DFT results

Compound & Symmetry & Functional & Result \\
\hline
Ga3NAs2 & P3m1 & PBE & unit cell volume (Z = 1) 117.8 Å³ \\
monoclinic W18O49 & - & PBE+D3 & unit cell volume 894.4 Å³; number of formula units Z 1 \\